DFT results

According to PBEsol, otavite (CdCO<sub>3</sub>) has a volume of the conventional unit cell (hexagonal axes) of 344.4 Å³ and a number of formula units Z of 6.
At the revPBE level, Fe<sub>2</sub>MnGa in Fm-3m shows a volume of the conventional unit cell of 187.4 Å³ and a number of formula units Z of 4.
According to r2SCAN, In2Al2Sb3As in P-4m2 has a volume of the conventional unit cell of 244.5 Å³ and a number of formula units Z of 1.
At the r2SCAN level, GaAlNP in R3m shows a volume of the conventional unit cell (hexagonal axes, Z = 3) of 183.9 Å³ and a volume per atom of 15.33 Å³.
According to SevenNet-l3i5 (machine-learned potential), PtAgCu<sub>2</sub>Al<sub>6</sub> in Cm has a volume of the conventional unit cell (Z = 2) of 321.2 Å³.
According to r2SCAN, Y<sub>3</sub>Si<sub>5</sub> in P-62c has a volume of the conventional unit cell (16 atoms) of 321.4 Å³.
According to r2SCAN+rVV10, Sr<sub>2</sub>AgHgSnBi in P3m1 has a volume of the conventional unit cell (Z = 1) of 172.6 Å³.
According to SevenNet-0 (machine-learned potential), MgCdSn<sub>2</sub>O<sub>6</sub> in R3 has a volume of the conventional unit cell (hexagonal axes) of 378.0 Å³, a number of atoms in the cell of 30 and a volume per atom of 12.60 Å³.
At the r2SCAN level, Tb<sub>2</sub>FeCo<sub>2</sub> in Immm shows a volume of the conventional unit cell of 179.7 Å³ and a number of atoms in the cell of 10.
At the r2SCAN level, Ca<sub>2</sub>Ag<sub>3</sub>Al<sub>4</sub>Sn in P-4m2 shows a volume of the conventional unit cell (Z = 1) of 213.8 Å³.
At the PBEsol level, V<sub>2</sub>MoAu in P4/mmm shows a volume of the conventional unit cell (Z = 1) of 58.20 Å³.
At the EAM (force field) level, CoPt<sub>3</sub>Cu<sub>4</sub> in C2 shows a volume of the conventional unit cell (16 atoms) of 197.0 Å³ and a volume per atom of 12.31 Å³.
According to MACE-MPA-0 (machine-learned potential), LaNiGa<sub>3</sub> in I4mm has a volume of the conventional unit cell (10 atoms) of 194.9 Å³ and a volume per atom of 19.49 Å³.
According to r2SCAN, GaSbO<sub>4</sub> in P2<sub>1</sub>/c has a volume of the conventional unit cell (Z = 2) of 129.8 Å³.
According to vdW-DF-cx, Tl<sub>2</sub>CdSnSe<sub>4</sub> in I-42m has a volume of the conventional unit cell (16 atoms) of 435.8 Å³ and a volume per atom of 27.24 Å³.
At the PBEsol level, Au<sub>4</sub>BN<sub>2</sub>Cl in P4/mmm shows a volume of the conventional unit cell of 123.5 Å³, a number of atoms in the cell of 8 and a volume per atom of 15.43 Å³.
At the PBE level, B1 CdTe shows a volume of the conventional unit cell (Z = 4) of 227.9 Å³.
At the r2SCAN+U level, CaMnO<sub>2</sub> in P4/mmm shows a volume of the conventional unit cell (4 atoms) of 49.36 Å³.
According to MS2, HfB<sub>2</sub>O<sub>5</sub> in P2<sub>1</sub>/c has a volume of the conventional unit cell of 269.4 Å³ and a number of atoms in the cell of 32.
According to vdW-DF3-opt2, Hf4ZnSnC2 in P-6m2 has a volume of the conventional unit cell of 133.4 Å³ and a number of atoms in the cell of 8.
According to r2SCAN, KRe<sub>3</sub>O<sub>2</sub>N<sub>4</sub> in Amm2 has a volume of the conventional unit cell (Z = 2) of 285.6 Å³.
At the r2SCAN level, Sr<sub>2</sub>MgIn in Cmcm shows a volume of the conventional unit cell of 556.8 Å³, a number of atoms in the cell of 16 and a volume per atom of 34.80 Å³.
According to r2SCAN, BeCN<sub>2</sub> in Cmc2<sub>1</sub> has a volume of the conventional unit cell of 120.6 Å³ and a number of formula units Z of 4.
According to r2SCAN, NaBaMgAg in P4/nmm has a volume of the conventional unit cell (8 atoms) of 269.9 Å³.